* TiOI (Pmmn): r²SCAN+U+rVV10 energy above hull 16 meV/atom, density 4.88 g/cm³, formation energy with spin-orbit coupling -2.147 eV/atom